Computed values

r2SCAN shifted to the HSE06 gap run on tetragonal Rb2CuFe(CN)6 (space group I4/mmm) finished: static refractive index n(0) = 1.69, electronic dielectric constant = 2.84, n at 589 nm = 1.71, long-wavelength birefringence = 0.036, 589 nm birefringence = 0.039, reciprocal dispersive power = 45
HSE run on tetragonal Sr3TiFe2O9 (space group P4/mmm) finished: max. atomic spin moment m_s = 3.688 Bohr magnetons
r²SCAN run on orthorhombic HfZr5 (space group Cmmm) finished: Hf 5d PDOS per atom integrated over occupied states = 3.0, occupied Hf 5d band center relative to the Fermi level = -1.45 eV, Zr 4d PDOS per atom integrated over occupied states = 3.1, occupied Zr 4d band center relative to the Fermi level = -1.41 eV
r2SCAN+rVV10 run on tetragonal Ba3SrS4 (space group P4/mmm) finished: theoretical electronic band gap = 2.51 eV
r²SCAN run on tetragonal La5ScAg4 (space group P4/mmm) finished: volume per atom = 28.5 Å³/atom
r²SCAN run on triclinic Ca3Al3N5 (space group P-1) (remark: without LO-TO splitting) finished: maximum zone-center phonon frequency (no LO-TO splitting) = 843 cm^-1
r2SCAN+U run on monoclinic K2MnV4O12 (space group P21/c) finished: average Bader charge of K = 0.89 e, average Bader charge of Mn = 1.68 e, average Bader charge of V = 2.28 e, average Bader charge of O = -1.05 e
PBEsol+DMFT run on rhombohedral ScFeO3 (space group R-3c) finished: largest persistent d-electron local moment in the paramagnet = 4.648 Bohr magnetons, largest instantaneous d-electron local moment = 4.680 Bohr magnetons
r²SCAN run on cubic Mg3HgSe4 (space group P-43m), Ga_Hg center, 1 in 4 finished: lattice constant a = 5.995 Å, average bond length at the dopant site (4 nearest neighbors) = 2.501 Å, relative variation of the volume per atom = -0.377 %
r²SCAN run on orthorhombic Nb2VRh (space group Ama2) finished: Fermi-level DOS projected onto Nb 4d orbitals (per eV per Nb atom) = 0.47, Fermi-level DOS projected onto V 3d orbitals (per eV per V atom) = 0.87, Fermi-level DOS projected onto Rh 4d orbitals (per eV per Rh atom) = 0.35
r²SCAN run on rhombohedral Y4AgAu2 (space group R-3m) finished: average Bader charge of Y = 1.60 e, average Bader charge of Ag = -1.34 e, average Bader charge of Au = -2.52 e
r²SCAN run on cubic La4MgNi (space group F-43m) finished: plasma frequency ω_p = 1.41 eV, r.m.s. Fermi speed = 1.58 ×10⁵ m/s, ρ·λ = 42.9 ×10⁻¹⁶ Ω m²